Computed values

At the r2SCAN level, Co3PdSc4 (space group P4/mmm) (remark: metallic, and in good metals electrons carry most of the heat) shows a bulk over shear modulus of 1.69, a longitudinal sound speed of 5.60 km/s, a transverse sound speed of 3.22 km/s, a mean sound speed of 3.58 km/s, a Debye temperature of 421 K and a minimum lattice thermal conductivity of 1.0 W/(m K).
According to r2SCAN, Be(OH)2 (space group P212121) has a bulk over shear modulus of 1.36, a longitudinal sound speed of 7.56 km/s, a transverse sound speed of 4.61 km/s, a mean sound speed of 5.09 km/s, a Debye temperature of 782 K and a minimum lattice thermal conductivity of 2.5 W/(m K).
At the r2SCAN+rVV10 level, F6PtSn (space group C2/m) shows a bulk over shear modulus of 2.98, a longitudinal sound speed of 2.97 km/s, a transverse sound speed of 1.43 km/s, a mean sound speed of 1.61 km/s, a Debye temperature of 198 K and a minimum lattice thermal conductivity of 0.55 W/(m K).
According to r2SCAN, BiCa2F2 (space group I4/mmm) (remark: metallic, and in good metals electrons carry most of the heat) has a bulk over shear modulus of 2.06, a longitudinal sound speed of 4.12 km/s, a transverse sound speed of 2.24 km/s, a mean sound speed of 2.49 km/s, a Debye temperature of 272 K and a minimum lattice thermal conductivity of 0.64 W/(m K).
At the r2SCAN+rVV10 level, BaSeS (space group Cccm) shows a bulk over shear modulus of 2.12, a longitudinal sound speed of 4.02 km/s, a transverse sound speed of 2.16 km/s, a mean sound speed of 2.41 km/s, a Debye temperature of 230 K and a minimum lattice thermal conductivity of 0.47 W/(m K).
At the r2SCAN level, RhSn2Sr (space group Cmcm) (remark: metallic, and in good metals electrons carry most of the heat) shows a bulk over shear modulus of 1.94, a longitudinal sound speed of 3.79 km/s, a transverse sound speed of 2.09 km/s, a mean sound speed of 2.33 km/s, a Debye temperature of 239 K and a minimum lattice thermal conductivity of 0.53 W/(m K).
At the r2SCAN level, GdIn2Ni9 (space group P4/mbm) (remark: metallic, and in good metals electrons carry most of the heat) shows a bulk over shear modulus of 2.26, a longitudinal sound speed of 5.12 km/s, a transverse sound speed of 2.70 km/s, a mean sound speed of 3.02 km/s, a Debye temperature of 378 K and a minimum lattice thermal conductivity of 1.0 W/(m K).
According to r2SCAN, Au6Ca2La (space group P6/mmm) (remark: metallic, and in good metals electrons carry most of the heat) has a bulk over shear modulus of 4.94, a longitudinal sound speed of 2.86 km/s, a transverse sound speed of 1.14 km/s, a mean sound speed of 1.29 km/s, a Debye temperature of 135 K and a minimum lattice thermal conductivity of 0.35 W/(m K).
According to r2SCAN, SrPtWO6 (space group P312) has a bulk over shear modulus of 2.53, a longitudinal sound speed of 4.64 km/s, a transverse sound speed of 2.36 km/s, a mean sound speed of 2.64 km/s, a Debye temperature of 326 K and a minimum lattice thermal conductivity of 0.89 W/(m K).
At the r2SCAN level, IrNb12Rh3 (space group Pmmm) (remark: metallic, and in good metals electrons carry most of the heat) shows a bulk over shear modulus of 2.22, a longitudinal sound speed of 5.96 km/s, a transverse sound speed of 3.16 km/s, a mean sound speed of 3.53 km/s, a Debye temperature of 409 K and a minimum lattice thermal conductivity of 1.0 W/(m K).
At the r2SCAN level, AlLa3S7V (space group P63) shows a bulk over shear modulus of 1.97, a longitudinal sound speed of 4.79 km/s, a transverse sound speed of 2.63 km/s, a mean sound speed of 2.93 km/s, a Debye temperature of 307 K and a minimum lattice thermal conductivity of 0.69 W/(m K).
At the r2SCAN+rVV10 level, Ag3Se4Ta (space group P-43m) shows a bulk over shear modulus of 2.49, a longitudinal sound speed of 2.49 km/s, a transverse sound speed of 1.27 km/s, a mean sound speed of 1.43 km/s, a Debye temperature of 138 K and a minimum lattice thermal conductivity of 0.30 W/(m K).
At the r2SCAN level, CuGaPd (space group P3m1) (remark: metallic, and in good metals electrons carry most of the heat) shows a bulk over shear modulus of 3.16, a longitudinal sound speed of 4.72 km/s, a transverse sound speed of 2.22 km/s, a mean sound speed of 2.50 km/s, a Debye temperature of 312 K and a minimum lattice thermal conductivity of 0.89 W/(m K).
According to r2SCAN, IrNSiSr (space group P4/nmm) (remark: metallic, and in good metals electrons carry most of the heat) has a bulk over shear modulus of 1.92, a longitudinal sound speed of 5.33 km/s, a transverse sound speed of 2.95 km/s, a mean sound speed of 3.29 km/s, a Debye temperature of 381 K and a minimum lattice thermal conductivity of 0.95 W/(m K).
At the r2SCAN level, Ba3Lu4O9 (space group R3) shows a bulk over shear modulus of 2.08, a longitudinal sound speed of 4.94 km/s, a transverse sound speed of 2.68 km/s, a mean sound speed of 2.99 km/s, a Debye temperature of 352 K and a minimum lattice thermal conductivity of 0.90 W/(m K).
According to r2SCAN, Al2MgY4 (space group R-3m) (remark: metallic, and in good metals electrons carry most of the heat) has a bulk over shear modulus of 1.70, a longitudinal sound speed of 4.89 km/s, a transverse sound speed of 2.81 km/s, a mean sound speed of 3.12 km/s, a Debye temperature of 309 K and a minimum lattice thermal conductivity of 0.65 W/(m K).
At the r2SCAN level, β′-AgCd (remark: metallic, and in good metals electrons carry most of the heat) shows a bulk over shear modulus of 4.58, a longitudinal sound speed of 3.41 km/s, a transverse sound speed of 1.40 km/s, a mean sound speed of 1.59 km/s, a Debye temperature of 178 K and a minimum lattice thermal conductivity of 0.49 W/(m K).
At the r2SCAN level, Cr3Pd12V (space group P4/mmm) (remark: metallic, and in good metals electrons carry most of the heat) shows a bulk over shear modulus of 2.71, a longitudinal sound speed of 4.94 km/s, a transverse sound speed of 2.46 km/s, a mean sound speed of 2.76 km/s, a Debye temperature of 335 K and a minimum lattice thermal conductivity of 0.91 W/(m K).
According to r2SCAN, Bi2InZr6 (space group P-62m) (remark: metallic, and in good metals electrons carry most of the heat) has a bulk over shear modulus of 2.33, a longitudinal sound speed of 4.44 km/s, a transverse sound speed of 2.32 km/s, a mean sound speed of 2.59 km/s, a Debye temperature of 269 K and a minimum lattice thermal conductivity of 0.61 W/(m K).
At the r2SCAN level, BaSr3 (space group R-3m) (remark: metallic, and in good metals electrons carry most of the heat) shows a bulk over shear modulus of 1.55, a longitudinal sound speed of 2.62 km/s, a transverse sound speed of 1.54 km/s, a mean sound speed of 1.71 km/s, a Debye temperature of 132 K and a minimum lattice thermal conductivity of 0.21 W/(m K).
At the r2SCAN level, Ho2Pb3S12Sn3 (space group Pmc21) shows a bulk over shear modulus of 1.73, a longitudinal sound speed of 4.03 km/s, a transverse sound speed of 2.30 km/s, a mean sound speed of 2.56 km/s, a Debye temperature of 268 K and a minimum lattice thermal conductivity of 0.59 W/(m K).
According to r2SCAN, In2La2Sr (space group P4/mbm) (remark: metallic, and in good metals electrons carry most of the heat) has a bulk over shear modulus of 2.19, a longitudinal sound speed of 3.40 km/s, a transverse sound speed of 1.81 km/s, a mean sound speed of 2.02 km/s, a Debye temperature of 184 K and a minimum lattice thermal conductivity of 0.36 W/(m K).
According to r2SCAN, Mg5S4Se (space group I4/mmm) has a bulk over shear modulus of 1.39, a longitudinal sound speed of 7.05 km/s, a transverse sound speed of 4.27 km/s, a mean sound speed of 4.72 km/s, a Debye temperature of 534 K and a minimum lattice thermal conductivity of 1.3 W/(m K).
At the r2SCAN+rVV10 level, C14H11ErN2O11 (space group P-1) shows a bulk over shear modulus of 2.01, a longitudinal sound speed of 4.50 km/s, a transverse sound speed of 2.46 km/s, a mean sound speed of 2.74 km/s, a Debye temperature of 384 K and a minimum lattice thermal conductivity of 1.2 W/(m K).
At the r2SCAN+U level, Rb2FeF5 (space group Pnma) shows a bulk over shear modulus of 1.75, a longitudinal sound speed of 3.99 km/s, a transverse sound speed of 2.27 km/s, a mean sound speed of 2.52 km/s, a Debye temperature of 296 K and a minimum lattice thermal conductivity of 0.73 W/(m K).
According to r2SCAN+rVV10, PbSe2 (space group Pa-3) has a bulk over shear modulus of 5.64, a longitudinal sound speed of 2.86 km/s, a transverse sound speed of 1.08 km/s, a mean sound speed of 1.23 km/s, a Debye temperature of 116 K and a minimum lattice thermal conductivity of 0.28 W/(m K).
At the r2SCAN level, double perovskite O6Sr2TaY shows a bulk over shear modulus of 1.88, a longitudinal sound speed of 6.34 km/s, a transverse sound speed of 3.54 km/s, a mean sound speed of 3.94 km/s, a Debye temperature of 485 K and a minimum lattice thermal conductivity of 1.3 W/(m K).
According to r2SCAN, InLuRh (space group Pnma) (remark: metallic, and in good metals electrons carry most of the heat) has a bulk over shear modulus of 4.27, a longitudinal sound speed of 3.72 km/s, a transverse sound speed of 1.57 km/s, a mean sound speed of 1.77 km/s, a Debye temperature of 194 K and a minimum lattice thermal conductivity of 0.51 W/(m K).
At the r2SCAN+rVV10 level, CrPt2S6 (space group C2/m) (remark: metallic, and in good metals electrons carry most of the heat) shows a bulk over shear modulus of 3.05, a longitudinal sound speed of 3.53 km/s, a transverse sound speed of 1.69 km/s, a mean sound speed of 1.90 km/s, a Debye temperature of 212 K and a minimum lattice thermal conductivity of 0.54 W/(m K).
At the r2SCAN level, F3Ga2O9P3 (space group P63/m) shows a bulk over shear modulus of 1.12, a longitudinal sound speed of 4.73 km/s, a transverse sound speed of 3.02 km/s, a mean sound speed of 3.32 km/s, a Debye temperature of 425 K and a minimum lattice thermal conductivity of 1.1 W/(m K).
According to r2SCAN+U, HfO6ScV2 (space group P1) has a bulk over shear modulus of 2.29, a longitudinal sound speed of 6.96 km/s, a transverse sound speed of 3.66 km/s, a mean sound speed of 4.09 km/s, a Debye temperature of 543 K and a minimum lattice thermal conductivity of 1.6 W/(m K).
At the r2SCAN+rVV10 level, FIn3Ir (space group Cmmm) (remark: metallic, and in good metals electrons carry most of the heat) shows a bulk over shear modulus of 3.13, a longitudinal sound speed of 3.71 km/s, a transverse sound speed of 1.75 km/s, a mean sound speed of 1.97 km/s, a Debye temperature of 197 K and a minimum lattice thermal conductivity of 0.45 W/(m K).